Ru2MoAl7Co (Cm); r²SCAN+rVV10; mean atomic volume 13.9 Å3/atom
Rb2MgAlGe2 (P-4m2); DFT (r2SCAN); mean atomic volume 29.0 Å3/atom
ErPt (Pnma); DFT (r2SCAN); mean atomic volume 21.2 Å3/atom
B2 N1 Ni2 Sr1 (I4/mmm, no. 139); DFT (PBEsol); mean atomic volume 11.0 Å3/atom
Pt6 Ta7 (R-3m, no. 166), -1.5% uniaxial deformation along [11-20]; MACE-MPA-0 (machine-learned potential); mean atomic volume 16.7 Å3/atom
Au3 La1 O12 Sc4 (Im-3, no. 204); DFT (r2SCAN); mean atomic volume 12.1 Å3/atom
Hf1 Ru2 Sn1 (P4/mmm, no. 123); DFT (r2SCAN); mean atomic volume 16.4 Å3/atom
Cd2 S1 Se1 Te1 Zn1 (Cc, no. 9); DFT (r2SCAN); mean atomic volume 27.3 Å3/atom
C13H11ClN2O7 (P-1, no. 2); r²SCAN+rVV10; mean atomic volume 10.1 Å3/atom
Ba2Mo2NO5 (P4/mmm); DFT (PBEsol); mean atomic volume 12.9 Å3/atom
Hg3Ti5Br10 (P21/m); rev-vdW-DF2; mean atomic volume 24.5 Å3/atom
Al1 Ga2 La5 (I4/mcm, no. 140); DFT (r2SCAN); mean atomic volume 30.5 Å3/atom
Zr32C31H (Pm-3m, no. 221), treated as non-magnetic; DFT (r2SCAN); mean atomic volume 13.1 Å3/atom
Cu2 F6 K1 Tl1 (I422, no. 97); r²SCAN+U; mean atomic volume 13.8 Å3/atom
Cu1 Nb3 Ru2 (P4/mmm, no. 123); PET-MAD-S 1.6 (machine-learned potential); mean atomic volume 15.5 Å3/atom
Cu3 Ge2 Ni4 (P-3m1, no. 164); DFT (PBEsol); mean atomic volume 11.3 Å3/atom
Ge1 N8 Si5 (I-4, no. 82); DFT-LDA; mean atomic volume 9.8 Å3/atom
RhPdPt2 (P4/mmm); DFT (r2SCAN); mean atomic volume 14.9 Å3/atom
Fe2 K3 Na1 O8 (P-3m1, no. 164); r²SCAN+U+rVV10; mean atomic volume 15.0 Å3/atom
Ga5 La2 Ni3 (Ibam, no. 72); DFT (r2SCAN); mean atomic volume 17.8 Å3/atom
Ag3PSe4 (P-43m); DFT (PBEsol); mean atomic volume 24.3 Å3/atom
Mo1 Si4 W1 (P4/nmm, no. 129), -1% (001) biaxial strain; DFT (r2SCAN); mean atomic volume 13.2 Å3/atom
Ag1 C2 Na1 (P4/mmm, no. 123); DFT (r2SCAN); mean atomic volume 18.4 Å3/atom
B1 Ca1 Ir1 (P42/mmc, no. 131); DFT (PBEsol); mean atomic volume 17.2 Å3/atom
Ca2 Pt3 Si4 Ti1 (P-4m2, no. 115); DFT (r2SCAN); mean atomic volume 17.8 Å3/atom
La4 Pt1 Se3 (R-3m, no. 166); r²SCAN+rVV10; mean atomic volume 28.3 Å3/atom
TlSr4Fe2O9 (Fmm2); r²SCAN+U; mean atomic volume 13.7 Å3/atom
Ga1 Ti5 (Cmmm, no. 65), +3% uniaxial deformation along [001]; DFT (r2SCAN); mean atomic volume 16.7 Å3/atom
Al3 Cd1 In4 La4 Mg4 (P-43m, no. 215); PET-OMat-S (machine-learned potential); mean atomic volume 25.6 Å3/atom
CaIn2PbI6 (R3); DFT (PBEsol); mean atomic volume 42.8 Å3/atom
Al1 As2 In1 (P-4m2, no. 115); DFT (r2SCAN); mean atomic volume 25.6 Å3/atom
Au6 Ba2 Ga1 (P-3m1, no. 164); DFT (r2SCAN); mean atomic volume 23.5 Å3/atom